First-principles data

When LiLaSiS₄ (space group Ama2) is calculated with r2SCAN+rVV10, the cell volume V (28 atoms) is 607.9 Å³ and the volume per atom is 21.71 Å³. We ran PBEsol on Cu2GeP2 (space group I-42d) and found that its unit cell volume is 321.5 Å³ and its number of formula units Z is 4. When Co₂Rh₅Ir₂ (space group C2/m) is calculated with r2SCAN, the conventional cell volume is 239.6 Å³ and the number of atoms in the cell is 18. When diamond (C) is calculated with LDA, the cell volume V is 44.98 Å³ and the number of atoms in the cell is 8. When BaEuO₂ (space group R3̄m) is calculated with r2SCAN, the unit cell volume (hexagonal axes) is 219.6 Å³, the number of formula units Z is 3 and the volume per atom is 18.30 Å³. When Al₂In₂PAs₂Sb (space group Cmmm) is calculated with r2SCAN, the cell volume V is 344.2 Å³ and the number of formula units Z is 2. When YWO₄ (space group Cmmm) is calculated with PBEsol, the cell volume V is 154.4 Å³ and the number of atoms in the cell is 12. We ran rev-vdW-DF2 on CaRhP (space group P6₃/mmc) and found that its cell volume is 115.9 Å³, its number of formula units Z is 2 and its volume per atom is 19.31 Å³. We ran EAM (force field) on TaPt (space group R3̄m) and found that its conventional cell volume (hexagonal axes, Z = 3) is 98.22 Å³. We ran r2SCAN on YZr₂Pt₃Sb₃Te (space group Cc) and found that its unit cell volume is 875.2 Å³, its number of atoms in the cell is 40 and its volume per atom is 21.88 Å³. We ran r2SCAN+U on Ti₂ReO₆ (space group P2₁/c) and found that its cell volume V (Z = 2) is 190.8 Å³. When HgCd2S3 (space group P3m1) is calculated with PBEsol, the unit-cell volume (Z = 1) is 150.3 Å³. When Cs₇SiAs₇SeS₁₄ (space group P1) is calculated with r2SCAN+rVV10, the unit cell volume is 950.4 Å³, the number of atoms in the cell is 30 and the volume per atom is 31.68 Å³. When Ti₄NiAg (space group P4/mmm) is calculated with r2SCAN, the unit-cell volume (6 atoms) is 94.80 Å³. We ran r2SCAN on Na₂CaAu₂ (space group P4₂/mnm) and found that its cell volume V is 492.4 Å³, its number of formula units Z is 4 and its volume per atom is 24.62 Å³. When La4AsPI4 (space group C2/m) is calculated with rVV10, the unit-cell volume is 726.3 Å³, the number of formula units Z is 2 and the volume per atom is 36.32 Å³. When Y₁₆CrSe₁₅S₁₆ (space group Cm) is calculated with r2SCAN, the unit cell volume (Z = 2) is 2263 Å³ and the volume per atom is 23.57 Å³. When Mg₂CeSi₂ (space group P4/mmm) is calculated with SevenNet-0 (machine-learned potential), the unit cell volume is 103.9 Å³ and the number of formula units Z is 1. We ran PET-OMat-S (machine-learned potential) on CoAg₃Au₃In₅ (space group P3m1) and found that its unit cell volume is 269.1 Å³ and its number of atoms in the cell is 12. We ran PBEsol on HfTa₂C₃ (space group I4/mmm) and found that its unit-cell volume (12 atoms) is 135.7 Å³ and its volume per atom is 11.31 Å³. We ran PBE on Na₄SnO₃ (space group P1̄) and found that its conventional cell volume (16 atoms) is 288.3 Å³. We ran LDA on Si₂CO₆ (space group C2) and found that its unit cell volume (18 atoms) is 177.4 Å³. We ran PBEsol on TiInF6 (space group R-3) (remark: doubtful) and found that its volume of the conventional unit cell (hexagonal axes) is 346.7 Å³ and its number of formula units Z is 3. When CdAsP (space group I2₁2₁2₁) is calculated with r2SCAN+rVV10, the cell volume V (12 atoms) is 280.7 Å³. We ran PBE0 on Cs₄TlPb₂BiF₁₂ (space group R3̄) and found that its unit-cell volume (hexagonal axes, 60 atoms) is 1408 Å³. We ran r2SCAN on MgNbNiIr (space group F4̄3m) and found that its unit-cell volume is 238.1 Å³ and its number of formula units Z is 4. When Be₃ZnSe₄ (space group P4̄3m) is calculated with PBEsol, the unit cell volume (Z = 1) is 145.6 Å³. When rutile SnO₂ is calculated with PBE, the volume of the unit cell (6 atoms) is 75.46 Å³ and the volume per atom is 12.58 Å³. We ran r2SCAN on Y₃ScAl₈ (space group P3m1) and found that its unit cell volume (12 atoms) is 236.0 Å³. When CoFePt6 (space group I4/mmm) is calculated with MACE-MPA-0 (machine-learned potential), the volume of the unit cell (16 atoms) is 237.2 Å³. When Mn₄TiN₄ (space group P4̄3m) is calculated with r2SCAN, the unit cell volume (9 atoms) is 104.9 Å³. When double perovskite La₂MgTiO₆ is calculated with r2SCAN, the unit cell volume (Z = 2) is 243.8 Å³ and the volume per atom is 12.19 Å³.